Simulation summary

ilmenite cadmium metastannate [R-3] by DFT-LDA -> conventional cell volume (hexagonal axes, Z = 6) 383.1 Å³